crystal  symmetry  case  theory  remark  result
β-SeO2  Pmc2_1, No. 26  biaxially strained by +1.6% in the (001) plane, cell otherwise fixed  HSE06+D3(BJ)  -  lowest q = 0 optical phonon frequency ν_opt (minus sign if imaginary) 36.94 1/cm
rhombohedral CdAlSbTe  R3m, No. 160  -  PBEsol  without LO-TO splitting  ω_max(Γ) 300 1/cm
monoclinic Mg2Cr2O7  C2/m, No. 12  -  r2SCAN+U  -  EFG tensor eigenvalue Vzz for Mg 0.52 ×10²¹ V/m²; ηQ(Mg) 0.67; size of the Mg NMR quadrupolar coupling CQ 2.50 MHz; highest-frequency Mg NQR line 0.698 MHz; EFG tensor eigenvalue Vzz for Cr -0.73 ×10²¹ V/m²; ηQ(Cr) 0.62
amorphous Al64P25B11 oxide  -  -  r2SCAN+rVV10  a learned potential made the glass; this method failed its lab check; its conductivities tend to be low  harmonic (Allen-Feldman) thermal conductivity at 600 K 1.22 W/mK
triclinic Sr16Bi7PdPtSc7O48  P-1, No. 2  -  r2SCAN  -  calculated Eg^SOC 0.40 eV
BaMgS2  Pnma  -  r2SCAN+rVV10  -  hole eff. mass (a direction) 0.39 m_0; mh* along c 5.3 m_0; hole effective mass along the b axis 8.2 m_0
orthorhombic MnSeO4  Cmcm, No. 63  Se 3d core level, reference: 2H-NbSe2, in space group 194  r2SCAN  -  EB referred to the valence-band maximum (VBM) 58.72 eV; core-level binding energy shift 5.62 eV; initial-state CLS 4.18 eV; core-level shift due to final-state effects 1.44 eV
CdIn2TiO6  R3  -  r2SCAN shifted to the HSE06 gap  -  RI (long-wavelength limit) 2.12; electronic contribution to the dielectric constant 4.51; refractive index at 589 nm 2.19; zero-frequency electronic birefringence Δn(0) 0.079; optical anisotropy Δn (589 nm) 0.090; constringence 22
rhombohedral NaHoS2(0001)/orthorhombic Cs2S3(110) interface  -  -  r2SCAN+rVV10  -  interface separation energy 0.468 J m-2; shortest interfacial contact distance 2.75 Å; interface dipole potential step ΔV -0.958 eV
tetragonal Mg4Ga5Sn  P4/mmm, No. 123  -  r2SCAN  -  Ga 4s PDOS at EF (states/eV/Ga atom) 0.10; Ga 4p PDOS at EF (states/eV/Ga atom) 0.41; Sn 5s PDOS at EF (states/eV/Sn atom) 0.087; Sn 5p PDOS at EF (states/eV/Sn atom) 0.33
hexagonal Sr5Mn3O12F  P6_3/m, No. 176  -  r2SCAN+U  -  electron effective mass in the ab plane 11 m_0; electron effective mass along c 5.9 m_0
Sr2AgIn  Fm-3m  -  r2SCAN  -  dNN(Sr–Ag) 3.46 Å; dNN(Sr–In) 3.46 Å
TiVS2Se2  P-3m1  -  HSE06+D3(BJ)  doubtful: it includes the strain energy of another functional's geometry  enthalpy of formation -1.19 eV atom⁻¹
hexagonal Y3CuSnS7  P6_3, No. 173  -  GW (G₀W₀@r2SCAN)  -  QP renormalization factor Z_VBM 0.74; QP renormalization factor Z_CBM 0.79
rhombohedral Pd3Ni3Ag2AuGa6  R3, No. 146  -  LDA  -  DOS within ~0.4 eV of EF 0.468 states/eV per atom
monoclinic C2H8AtN  C2/m, No. 12  -  rVV10  -  Voigt–Reuss–Hill shear modulus 4.30 GPa; modulus of elasticity (Hill average) 11.50 GPa; VRH Poisson's ratio 0.337
BaSO4  Pnma  (001) surface, 7.1 Å film  HSE06  -  surface IP 7.85 eV
monoclinic Sr5Fe4WO15  C2/m, No. 12  -  r2SCAN+U  -  effective density of states at the valence band edge at room temperature 6.4e+19 cm⁻³; energy separation to the next valence band of the same spin 0.12 eV; energy spacing ΔE between the α- and β-spin valence-band tops 0.33 eV
monoclinic Sr6Ga2N  P2_1/c, No. 14  -  r2SCAN  -  max. atomic-sphere spin moment ms 0.29 μB
orthorhombic Ca2Pt2Ag  Immm, No. 71  (011)-oriented surface, terminated by a half-occupied layer of Ag, with Pt beneath  r2SCAN  -  surface relaxation Δz of the outer Ag atoms (relative to the slab center, outward positive) -0.13 Å
triclinic C13H12Cl2N4OPb  P-1, No. 2  -  r2SCAN+rVV10  -  band-gap shift per unit pressure -92.0 meV/GPa; calculated derivative of the band gap with respect to ln V 1.53 eV; calculated volume deformation potential of the minimum direct band gap 1.53 eV; bulk modulus under hydrostatic loading 16.6 GPa
orthorhombic VW2  Fmmm, No. 69  -  r2SCAN  -  CIELAB lightness 79; color coordinate a* 2; color parameter b* 3; C*ab 3
trigonal RaZrV2O8  P-3m1, No. 164  -  r2SCAN shifted to the HSE06 gap  -  RI (long-wavelength limit) 1.92; electronic contribution to the dielectric constant 3.69; refractive index at 589 nm 1.97; zero-frequency electronic birefringence Δn(0) 0.058; optical anisotropy Δn (589 nm) 0.057; constringence 25
Na3Li3HgBr8  R-3m  -  r2SCAN+rVV10  -  m*_DOS (electrons) 0.42 m_0; effective density of states for electrons at room temperature 6.9e+18 cm⁻³; energy of the next conduction band above the lowest one 2.91 eV; effective mass of a hole (m*h) 1.9 m_0; hole DOS effective mass 8.3 m_0; effective density of states at the valence band edge at room temperature 6e+20 cm⁻³
monoclinic Hg2As3Br  C2/c, No. 15  self-trapped electron  r2SCAN+rVV10  no self-trapped carrier was found  polaron binding energy 0.00 eV
trigonal AcSc(PO4)2  P-3m1, No. 164  -  r2SCAN  -  distance to the convex hull 41 meV atom⁻¹; crystal binding energy relative to isolated atoms 6.30 eV atom⁻¹; mass density 4.60 g/cc; formation energy E_f calculated with spin–orbit coupling (SOC) -3.205 eV atom⁻¹
orthorhombic Gd3BiO7  Cmcm, No. 63  -  r2SCAN shifted to the HSE06 gap  -  direct absorption onset at α = 1 μm⁻¹ 3.06 eV; calculated absorption onset energy minus bandgap 0.35 eV; direct absorption onset at α = 10 μm⁻¹ 3.70 eV; absorption coefficient at 589 nm from direct transitions 0.00 per μm; limiting efficiency of a 0.5-micrometre-thick solar cell based on the direct absorption spectrum 3.5 %
monoclinic AgAsO3  C2/c, No. 15  -  r2SCAN shifted to the HSE06 gap  -  RI (long-wavelength limit) 1.91; electronic contribution to the dielectric constant 3.66; refractive index at 589 nm 1.97; zero-frequency electronic birefringence Δn(0) 0.100; optical anisotropy Δn (589 nm) 0.112; direct absorption onset at α = 1 μm⁻¹ 2.89 eV
orthorhombic Mg3ZnO4  Pmmm, No. 47  -  r2SCAN  -  band-gap shift per unit pressure 38.1 meV/GPa; calculated derivative of the band gap with respect to ln V -6.58 eV; calculated volume deformation potential of the minimum direct band gap -7.87 eV; bulk modulus under hydrostatic loading 173 GPa
orthorhombic Cs2SiAs2  Ibam, No. 72  -  r2SCAN+rVV10  -  number of electrons in occupied 5p states per Cs atom 5.9; cesium 5p band centre (filled states only, valence band top at zero) -9.64 eV; number of electrons in occupied 3p states per Si atom 2.5; number of electrons in occupied 4s states per As atom 1.7; arsenic 4s band centre (filled states only, valence band top at zero) -10.12 eV; number of electrons in occupied 4p states per As atom 4.1
cubic BeSe(100)/tetragonal ZnIn2Se4(100) interface  -  -  r2SCAN+rVV10 with HSE06 band edges  -  valence band step from ZnIn2Se4 to BeSe -0.11 eV; conduction band step from ZnIn2Se4 to BeSe 1.41 eV
hexagonal Mg3RuPd2In3  P-62m, No. 189  -  r2SCAN  -  density of states at the Fermi energy 0.35 per eV per atom